Simulation summary

At the r2SCAN+rVV10 level, Au2SeS (Cm) shows an rms displacement u_rms of Au along [100] at T = 298 K of 0.137 Å, an rms displacement of Au along the b axis at 298 K of 0.121 Å, a u_rms,∥c(Au, 298 K) of 0.109 Å, an rms displacement u_rms of Se along [100] at T = 298 K of 0.129 Å, an rms displacement of Se along the b axis at 298 K of 0.104 Å and a u_rms,∥c(Se, 298 K) of 0.118 Å.
At the r²SCAN level, Zr2NiRuBi2 (I-42d) shows a u_rms,∥c(Zr, 298 K) of 0.069 Å, an rms vibrational amplitude of zirconium in a direction perpendicular to c at 298 K of 0.069 Å, a u_rms,∥c(Ni, 298 K) of 0.075 Å, an rms vibrational amplitude of nickel in a direction perpendicular to c at 298 K of 0.075 Å, a u_rms,∥c(Ru, 298 K) of 0.065 Å and an rms vibrational amplitude of ruthenium in a direction perpendicular to c at 298 K of 0.065 Å.
At the r²SCAN level, SrCaZnP2 (Cmc21) shows an rms displacement u_rms of Sr along [100] at T = 298 K of 0.094 Å, an rms displacement of Sr along the b axis at 298 K of 0.110 Å, a u_rms,∥c(Sr, 298 K) of 0.093 Å, an rms displacement u_rms of Ca along [100] at T = 298 K of 0.096 Å, an rms displacement of Ca along the b axis at 298 K of 0.104 Å and a u_rms,∥c(Ca, 298 K) of 0.122 Å.
At the r²SCAN level, alpha-GaN shows a u_rms,∥c(Ga, 298 K) of 0.059 Å, an rms vibrational amplitude of gallium in a direction perpendicular to c at 298 K of 0.057 Å, a u_rms,∥c(N, 298 K) of 0.062 Å and an rms vibrational amplitude of nitrogen in a direction perpendicular to c at 298 K of 0.061 Å.
According to r2SCAN+U, CoIrF6 (R-3) has a u_rms,∥c(Co, 298 K) of 0.090 Å, an rms vibrational amplitude of cobalt in a direction perpendicular to c at 298 K of 0.091 Å, a u_rms,∥c(Ir, 298 K) of 0.077 Å, an rms vibrational amplitude of iridium in a direction perpendicular to c at 298 K of 0.083 Å, a u_rms,∥c(F, 298 K) of 0.118 Å and an rms vibrational amplitude of fluorine in a direction perpendicular to c at 298 K of 0.113 Å.
According to r²SCAN, Na3WO4F (Pnma) has an rms displacement u_rms of Na along [100] at T = 298 K of 0.130 Å, an rms displacement of Na along the b axis at 298 K of 0.125 Å, a u_rms,∥c(Na, 298 K) of 0.121 Å, an rms displacement u_rms of W along [100] at T = 298 K of 0.107 Å, an rms displacement of W along the b axis at 298 K of 0.096 Å and a u_rms,∥c(W, 298 K) of 0.089 Å.
At the r²SCAN level, SrGd2O4 (Pnma) shows an rms displacement u_rms of Sr along [100] at T = 298 K of 0.086 Å, an rms displacement of Sr along the b axis at 298 K of 0.083 Å, a u_rms,∥c(Sr, 298 K) of 0.083 Å, an rms displacement u_rms of Gd along [100] at T = 298 K of 0.072 Å, an rms displacement of Gd along the b axis at 298 K of 0.062 Å and a u_rms,∥c(Gd, 298 K) of 0.068 Å.
According to r²SCAN, Hf2FePtBi2 (I-42d) has a u_rms,∥c(Bi, 298 K) of 0.068 Å and an rms vibrational amplitude of bismuth in a direction perpendicular to c at 298 K of 0.068 Å.